Simulation summary

compound  symmetry  lab value  functional  result
triclinic Ba2Cu2NiF12  P-1, no. 2  -  HSE06  max. abs. magnetic moment per Ni atom (within atomic spheres) 1.66 μB; max. abs. magnetic moment per Cu atom (within atomic spheres) 1.25 μB; max. abs. magnetic moment per F atom (within atomic spheres) 0.17 μB
monoclinic LiNi(CO3)(SO4)  P2_1, no. 4  -  HSE06  max. abs. magnetic moment per Ni atom (within atomic spheres) 1.42 μB; max. abs. magnetic moment per O atom (within atomic spheres) 0.17 μB
orthorhombic MgNiCrO(PO4)2  Pnma, no. 62  -  HSE06  max. abs. magnetic moment per Ni atom (within atomic spheres) 1.73 μB; max. abs. magnetic moment per Cr atom (within atomic spheres) 1.67 μB; max. abs. magnetic moment per O atom (within atomic spheres) 0.24 μB
orthorhombic BaLa3Mn4O12  Pmm2, no. 25  -  HSE06  max. abs. magnetic moment per Mn atom (within atomic spheres) 3.35 μB
orthorhombic CoUO4  Imma, no. 74  ordered moment = 4.06 μB (for Co, 4.2 K)  HSE06  max. abs. magnetic moment per Co atom (within atomic spheres) 2.59 μB
trigonal KNiRuCl6  P312, no. 149  -  HSE06  max. abs. magnetic moment per Ni atom (within atomic spheres) 1.69 μB; max. abs. magnetic moment per Ru atom (within atomic spheres) 0.74 μB
monoclinic NiRhO4  P2/m, no. 10  -  HSE06  max. abs. magnetic moment per Ni atom (within atomic spheres) 0.83 μB; max. abs. magnetic moment per Rh atom (within atomic spheres) 0.71 μB; max. abs. magnetic moment per O atom (within atomic spheres) 0.26 μB
trigonal SrCeInCl6  P-31c, no. 163  -  HSE06  max. abs. magnetic moment per Ce atom (within atomic spheres) 0.98 μB